Computed values

When BiSbTe2S (R3m, #160) is calculated with r2SCAN+rVV10 and r2SCAN, the elastic stiffness constant C11 is 82.5 GPa, the elastic stiffness constant C12 is 21.1 GPa, the elastic stiffness constant C13 is 17.4 GPa, the elastic stiffness constant C33 is 32.3 GPa, the elastic stiffness constant C44 is 14.8 GPa and the elastic stiffness constant C14 is -7.7 GPa.
When TaNiRhZn (I-4m2) is calculated with r2SCAN, the elastic stiffness constant C11 is 253 GPa, the elastic stiffness constant C12 is 221 GPa, the elastic stiffness constant C13 is 181 GPa, the elastic stiffness constant C33 is 339 GPa, the elastic stiffness constant C44 is 102 GPa and the elastic stiffness constant C66 is 165 GPa.
We ran r2SCAN on CuWO4 (P-1, #2) (300 K) and found that its size of cubic forces relative to harmonic forces in per cent for classical thermal motion is 14, its Γ_4ph as a percentage of Γ_total for heat-carrying phonons is 8 and its 100 × κ_C/(κ_P + κ_C) is 4.
When N_{O} in Ca2HfO4 (Pbam, #55) (4g site at (0.23, 0.04, 0)) is calculated with HSE06 (remark: further charges may be stable), the (3+/2+) defect level above the top of the valence band is 0.50 eV, the (3+/2+) defect level below the bottom of the conduction band is 4.97 eV, the (2+/0) defect level above the top of the valence band is 1.19 eV, the (2+/0) defect level below the bottom of the conduction band is 4.27 eV, the (0/-) defect level above the top of the valence band is 1.99 eV and the (0/-) defect level below the bottom of the conduction band is 3.47 eV.
When a (110)-oriented surface of IrRhIn2 (Fm-3m, #225) (4.5 Å thick film) is calculated with PBEsol (remark: doubtful), the electronic DOS in a window of about ±0.2 eV centered on the Fermi energy is 0.861 states/eV per atom.
When CrZnAl2 (I-4m2, #119) is calculated with r2SCAN, the calculated E_gap is 0.00 eV.
When Ba3Te2 (R-3m, #166) is calculated with r2SCAN+rVV10, the density of electronic states at ε_F is 0.37 per eV per atom.
When Cd on Ga's site next to Sc on Ga's site in wurtzite GaN (P63mc) is calculated with HSE06, the E_bind (p-type limit, E_F = E_v, energy cost of separating the pair) is 0.04 eV, the E_bind (E_F = E_v + E_g/2, energy cost of separating the pair) is 0.06 eV, the E_bind (n-type limit, E_F = E_c, energy cost of separating the pair) is 0.06 eV and the E_bind (neutral pair from neutral constituents, energy cost of separating the pair) is 0.04 eV.
When CaGe3Se4 (Pm, #6) is calculated with r2SCAN+rVV10, the calculated direct band gap is 0.72 eV.
When V_{In} in CuPt-ordered In2AsP (3a site, fractional coordinates 0, 0, 0, growth limit where the defect forms most readily) is calculated with r2SCAN+rVV10 with HSE06 band edges (remark: further charges may be stable), the E_form (E_F at midgap) is 2.18 eV.
We ran r2SCAN on CoGa2Al6 (P-1, #2) and found that its G-modulus is 25 GPa and its Young's modulus is 69 GPa.
When IrAlF6 (R-3) is calculated with mBEEF, the formation energy is -2.55 eV per atom.
When FeReF7 (P-1, #2) is calculated with r2SCAN+U+rVV10, the density is 5.16 g/cm^3 and the E_compound − E_competing phases is 30 meV atom⁻¹.
We ran r2SCAN on a random alloy of Sr0.25La0.75Al4 (I4/mmm) and found that its mixing energy is 3.9 meV atom⁻¹, its mixing enthalpy interaction parameter is 0.104 eV per shared site, its density is 3.63 g/cm^3 and its volume expansion relative to Vegard's rule is -0.2 %.
We ran r2SCAN on La5Ag5Zn2 (C2/m, #12) and found that its spectral reflectance R(λ) at 450 nm is 49 %, its spectral reflectance R(λ) at 550 nm is 61 %, its spectral reflectance R(λ) at 633 nm is 67 % and its spectral reflectance R(λ) at 650 nm is 69 %.
When BaMnO4 (P2_12_12_1, #19) is calculated with r2SCAN+U shifted to the HSE06 gap, the refractive index n (λ → ∞) is 2.19, the optical dielectric constant is 4.79, the refractive index n (λ = 589 nm) is 1.73, the long-wavelength birefringence is 0.047, the optical birefringence at 589 nm is 0.613 and the E_onset (direct absorption, α = 1/μm) is 1.89 eV.
We ran HSE06+SOC on electrons in Ba2Ca2Bi2Se (I4/mmm) and found that its absolute Seebeck coefficient S(T = 600 K) at doping level N = 1e+18 cm⁻³ is -365 μV K⁻¹, its absolute Seebeck coefficient S(T = 600 K) at doping level N = 1e+19 cm⁻³ is -248 μV K⁻¹ and its absolute Seebeck coefficient S(T = 600 K) at doping level N = 1e+20 cm⁻³ is -102 μV K⁻¹.
We ran HSE06 on Rb3Li2ScF9 (P-3m1, #164) and found that its calculated spin-resolved band gap (one channel) is 9.49 eV.
When Ba7AgNb16O48 (Pm, #6) is calculated with r2SCANh, the density is 5.61 g/cm^3 and the E_compound − E_competing phases is 13 meV atom⁻¹.
When In4GeSb2Te (I-42m, #121) is calculated with r2SCAN+SOC (remark: The undoped crystal's own electrons and holes change the coefficient by 10 μV/K or more up to 10¹⁹ per cm³ at 300 K, up to 10¹⁹ at 600 K and up to 10¹⁹ at 900 K, and the second set's often at heavier doping and lower temperature too. Those values, of which some even have their sign reversed, hang on the gap, and on giving electrons and holes the same relaxation time. r2SCAN usually makes a gap too narrow. HSE06 gives these bands a gap of 0.22 eV), the Seebeck coefficient S of the undoped material at 300 K is -76 μV K⁻¹, the Seebeck coefficient S of the undoped material at 600 K is -69 μV K⁻¹ and the Seebeck coefficient S of the undoped material at 900 K is -71 μV K⁻¹.
We ran r2SCAN on a neutral Mg vacancy in YMgO (Cmce) and found that its change in total supercell magnetisation on introducing a vacancy is 0.00 Bohr magnetons.
When VFePt6 (P4/mmm, #123) is calculated with r2SCAN, the 3d-projected electron count per V site in the occupied bands is 3.7, the centroid of the occupied V 3d PDOS (E_F = 0) is -2.35 eV, the 3d-projected electron count per Fe site in the occupied bands is 6.3, the centroid of the occupied Fe 3d PDOS (E_F = 0) is -4.32 eV, the 5d-projected electron count per Pt site in the occupied bands is 9.0 and the centroid of the occupied Pt 5d PDOS (E_F = 0) is -3.82 eV.
When zinc-blende CdS (shear strain of +4.5% between the [001] and [110] directions) is calculated with PET-OMat-S (machine-learned potential), the energy difference ΔE with respect to the unstrained lattice is 4.247 meV atom⁻¹ and the σ_shear is 1.152 GPa.
When MoZn3 (Cmmm, #65) is calculated with r2SCAN, the density of electronic states at ε_F is 0.16 per eV per atom.